According to r2SCAN meta-GGA, tetragonal Li2GaBSe4 (space group #82) has a min. optical phonon freq. at Γ (imag. as negative) of 80.84 cm⁻¹, a mean high-frequency relative permittivity of 5.572, a long-wavelength refractive index n_∞ averaged over polarisation directions of 2.361 and a birefringence (n_e − n_o) of 0.072.
According to BLYP, cubic SrY2O4 (space group #227) has an average electron effective mass of 0.45 m_0.
According to r2SCAN+rVV10, cubic MgTe (space group #216) has an energy separation between the two highest valence bands of 0.00 eV.
At the r2SCAN meta-GGA level, orthorhombic Mn2Pd6Cu (space group #69) shows a principal EFG component V_zz at the Mn site of -1.09 ×10²¹ V/m², a Mn quadrupolar asymmetry parameter η_Q of 0.12, a modulus of the manganese nuclear quadrupole coupling e²Qq/h of 8.69 MHz, a highest ν_NQR(Mn) of 2.60 MHz, a principal EFG component V_zz at the Cu site of -1.60 ×10²¹ V/m² and a Cu quadrupolar asymmetry parameter η_Q of 0.37.
According to r2SCAN meta-GGA, triclinic Ni2GaSiGe2 (space group #1) has an electronic density of states near the Fermi level (within about 0.4 eV) of 0.241 states/eV per atom.
At the r2SCAN meta-GGA level, a-Hf0.94La0.06O1.97 (remark: a learned potential made the glass) shows a static dielectric constant of 18.562.
At the r2SCAN meta-GGA level, monoclinic Pu2Si2O7 (space group #12) shows an E_above_hull of 29 meV atom⁻¹, an E_coh per atom of 6.51 eV/atom, a mass density of 7.03 g/cm³ and a formation energy E_f calculated with spin–orbit coupling (SOC) of -3.245 eV/atom.
At the r2SCAN meta-GGA level, SiGe(001) with a Co2Si overlayer shows an energy per unit interface area of 0.99 J m⁻².
At the HSE06 hybrid DFT level, cubic Ca6HfS8 (space group #225) shows a computed E_g^dir of 3.28 eV.
At the r2SCAN+rVV10 level, the (010) surface of Pt2NiCuAl6 (space group Cm) (8.3 Å film) (remark: doubtful) shows an electronic density of states near the Fermi level (within about 0.2 eV) of 0.360 states/eV per atom.
At the r2SCAN meta-GGA level, tetragonal Y2CoAl4Si2 (space group #139) shows an intraband plasma frequency of 3.05 eV, a v_F,rms of 5.40 ×10⁵ m/s, a resistivity–mean free path product (ρλ) of 29.1 ×10⁻¹⁶ Ω m², a ħω_p,min of 1.67 eV, a max. plasma freq. of 3.54 eV and a best-axis ρλ of 21.5 ×10⁻¹⁶ Ω m².
According to r2SCAN+rVV10, C22H18CuEr2N2O18 (space group P-1) has a K_0 of 22 GPa.